crystal  symmetry  functional  remark  result
Zr6RhIn2  P-62m  r²SCAN  -  energy above hull 19 meV/atom; cohesive energy 5.36 eV/atom; states at Fermi level 1.00 per eV per atom; unenhanced Sommerfeld coefficient 21.24 mJ/(mol K²); density 7.37 g/cm³
Ta60Hf35N5 glass (at.%)  -  r²SCAN  a learned potential made the glass; some cells are partly ordered  vibrational entropy at 300 K 4.88 k_B per atom; zero-point energy 25.2 meV/atom
TcOs  P-6m2  r²SCAN  -  energy above hull 9 meV/atom; cohesive energy 7.28 eV/atom; states at Fermi level 0.70 per eV per atom; unenhanced Sommerfeld coefficient 3.28 mJ/(mol K²); density 16.99 g/cm³; formation energy with spin-orbit coupling -0.090 eV/atom
Rb3SrCe2O6  C2/m  r²SCAN+U  -  energy above hull 0.0 meV/atom; states at Fermi level 0.73 per eV per atom; unenhanced Sommerfeld coefficient 20.6 mJ/(mol K²); density 5.30 g/cm³
Co2InSnO6  R3  r²SCAN+U  -  vibrational entropy (50 K) 8 J/(mol K); vibrational entropy (100 K) 37 J/(mol K); vibrational entropy (200 K) 109 J/(mol K); vibrational entropy (298 K) 176 J/(mol K); vibrational entropy (600 K) 325 J/(mol K); vibrational entropy (1000 K) 446 J/(mol K)
YAuSi  P6_3/mmc  r²SCAN  -  energy above hull 0.0 meV/atom; cohesive energy 4.99 eV/atom; states at Fermi level 0.44 per eV per atom; unenhanced Sommerfeld coefficient 3.09 mJ/(mol K²); density 8.40 g/cm³; formation energy with spin-orbit coupling -0.952 eV/atom
BaZnGa  C2/m  r²SCAN  -  energy above hull 31 meV/atom; cohesive energy 2.50 eV/atom; states at Fermi level 0.53 per eV per atom; unenhanced Sommerfeld coefficient 3.75 mJ/(mol K²); density 5.55 g/cm³
Co5Ge2  P6_3cm  r²SCAN  -  energy above hull 81 meV/atom; cohesive energy 4.46 eV/atom; states at Fermi level 0.81 per eV per atom; unenhanced Sommerfeld coefficient 13.37 mJ/(mol K²); density 8.95 g/cm³